DFT results

* FeCoPt (P63/mmc): PBEsol+SOC total magnetic moment per atom 1.61 Bohr magnetons per atom
* orthorhombic Nb3SiTe6 (No. 62): r2SCAN+rVV10 total magnetic moment per atom 0.04 Bohr magnetons per atom
* Ni2Co3 (I4/mmm): HSE06 total magnetic moment per atom 1.43 Bohr magnetons per atom; vs measured: Co0.6Ni0.4 (alloy, Fm-3m): saturation moment per atom 1.33 μB
* monoclinic Na2Cu2B12O21 (No. 15): r2SCAN+U total magnetic moment per atom 0.00 Bohr magnetons per atom
* TaIr8As23 (Pm): r²SCAN total magnetic moment per atom 0.00 Bohr magnetons per atom
* triclinic Cr2MoSiO6 (No. 1): r2SCAN+U total magnetic moment per atom 0.40 Bohr magnetons per atom
* ZnGe2O2N2 (R-3m): HSE06+D3 total magnetic moment per atom 0.00 Bohr magnetons per atom
* TiVRu2 (P4/mmm): r²SCAN total magnetic moment per atom 0.16 Bohr magnetons per atom
* tetragonal WPt9In2 (No. 123): r²SCAN total magnetic moment per atom 0.00 Bohr magnetons per atom
* hexagonal PuPdPH (No. 187): r²SCAN total magnetic moment per atom 0.03 Bohr magnetons per atom
* monoclinic CsEuW2O8 (No. 15): r²SCAN total magnetic moment per atom 0.00 Bohr magnetons per atom
* tetragonal RbPrTe4 (No. 125): r2SCAN+rVV10 (remark: 4f moments left out) total magnetic moment per atom 0.00 Bohr magnetons per atom
* YCoHfN3 (C2/m): r²SCAN (remark: the magnetic order is undecided) total magnetic moment per atom 0.18 Bohr magnetons per atom
* tetragonal CoPdNi2N (No. 123): r²SCAN total magnetic moment per atom 0.67 Bohr magnetons per atom
* Cr2Pd8Ge (Immm): r²SCAN total magnetic moment per atom 0.00 Bohr magnetons per atom
* Rb2VF4 (I4/mmm): LC-ωPBE total magnetic moment per atom 0.00 Bohr magnetons per atom